DFT results

Fe4MoSc (No. 216) | r2SCAN | DOS(EF): 1.10 per eV per atom
Ca3Ga4Ni4 (No. 217), (100) face, outermost layer a half layer of Ca, subsurface 2 Ni | r2SCAN | workfunction: 2.79 eV
BaLaInO4 (barium lanthanum indate) (No. 14) | r2SCAN | splitting of the top two valence bands: 0.00 eV
LaMg2Ni (No. 63) | r2SCAN | single-crystal elastic constant C11: 60.2 GPa | single-crystal elastic constant C12: 42.9 GPa | single-crystal elastic constant C13: 55.0 GPa | single-crystal elastic constant C22: 95.6 GPa | single-crystal elastic constant C23: 27.9 GPa | single-crystal elastic constant C33: 73.1 GPa